Compound, Space group, Method, net μ_spin (SOC) [μB per formula unit]
monoclinic K₄YNp₃O₁₂, C2/m, r²SCAN+U, 1.90